Within PET-OMat-S (machine-learned potential), Na2CoPbO4 in C2/m is found to have a unit-cell volume of 200.4 Å³ and a number of atoms in the cell of 16. Cd5S4Se in Cm was studied in SevenNet-0 (machine-learned potential), where its unit-cell volume equals 539.0 Å³ and its number of formula units Z equals 2. tetragonal ordered Sr0.5Ca0.5 in P4/mmm was studied in PBE, where its unit-cell volume equals 96.66 Å³ and its number of atoms in the cell equals 2. Within r2SCAN+rVV10, triclinic AsNbS5 in P-1 is found to have a unit-cell volume of 1270 Å³ and a number of formula units Z of 8.